Calculated properties

Q: What does HSE03+SOC give for TiPdZnAl (F-43m)?
A: The unit cell volume is 239.2 Å³, the number of atoms in the cell is 16 and the volume per atom is 14.95 Å³.